revPBE predicts that Sr2TaTiO6 (Fm-3m) has a unit cell volume (40 atoms) of 523.9 Å³.
HISS gives monoclinic Ca$_{3}$O$_{6}$SrY$_{2}$ (Cm, No. 8) a unit cell volume of 338.5 Å³ and a number of formula units Z of 2.
DFT-r2SCAN predicts that orthorhombic AgHfInS$_{3}$ (Cmcm, No. 63) has a unit cell volume of 556.4 Å³ and a number of formula units Z of 4.
MACE-MPA-0 (machine-learned potential) gives monoclinic CaMgO$_{16}$P$_{4}$Sn$_{2}$ (C2/m, No. 12) a unit cell volume (Z = 2) of 610.8 Å³.
DFT-r2SCAN predicts that tetragonal Pb$_{3}$STe$_{2}$ (I4/mmm, No. 139) has a unit cell volume (12 atoms) of 387.3 Å³.
DFT-r2SCAN gives monoclinic AgAu$_{2}$FrK$_{2}$P$_{2}$ (C2/m, No. 12) a unit cell volume of 453.4 Å³, a number of formula units Z of 2 and a volume per atom of 28.34 Å³.
DFT-r2SCAN predicts that tetragonal Pt$_{2}$RhZn (P4/mmm, No. 123) has a unit cell volume (4 atoms) of 57.64 Å³ and a volume per atom of 14.41 Å³.
DFT-r2SCAN gives hexagonal Cu$_{2}$Ti (P6/mmm, No. 191) a unit cell volume of 38.94 Å³, a number of formula units Z of 1 and a volume per atom of 12.98 Å³.
DFT-PBE predicts that orthorhombic Al$_{2}$InN$_{4}$Y (Pmm2, No. 25) has a unit cell volume of 104.1 Å³, a number of formula units Z of 1 and a volume per atom of 13.01 Å³.
DFT-r2SCAN predicts that Co23B6 (Fm-3m) has a unit cell volume (116 atoms) of 1116 Å³ and a volume per atom of 9.620 Å³.
BEEF-vdW predicts that orthorhombic ordered LaRu$_{2}$Si$_{1.5}$Ge$_{0.5}$N (Amm2, No. 38) has a unit cell volume (24 atoms) of 400.9 Å³.
DFT-PBEsol predicts that orthorhombic GaMo (Cmcm, No. 63) has a unit cell volume of 118.3 Å³, a number of atoms in the cell of 8 and a volume per atom of 14.79 Å³.